LT-TiPtGe, -1.2% equibiaxial strain in (110) by PBEsol+DMFT -> calculated energy band gap 0.81 eV
Be₂Sn₂P₃Sb (C2) by PBEsol -> calculated energy band gap 0.22 eV